r2SCAN gives As2 Ca2 Mn1 (Cmc2<sub>1</sub>) a calculated non-polar reference's band gap of 0.23 eV.
r2SCAN gives Ba8ZrTi7O24 (I4mm) a calculated non-polar reference's band gap of 2.21 eV.
r2SCAN predicts that Ba1 Ge6 N8 (Imm2) has a calculated non-polar reference's band gap of 1.50 eV.